Simulation summary

tetragonal cesium strontium chloride, electrons in the conduction band; HSE06 + spin-orbit coupling; S (900 K, doping 1e+18 cm⁻³): -524 μV/K; S (900 K, doping 1e+19 cm⁻³): -327 μV/K; S (900 K, doping 1e+20 cm⁻³): -149 μV/K
Ca$_2$GeMg$_2$Si (P4mm, tetragonal), for T = 300 K; r²SCAN; lattice thermal conductivity along the a axis: 5.0 W m⁻¹ K⁻¹; κ$_{lat}$ (b axis): 5.0 W m⁻¹ K⁻¹; c-axis phonon thermal conductivity k$_{ph}$: 3.7 W m⁻¹ K⁻¹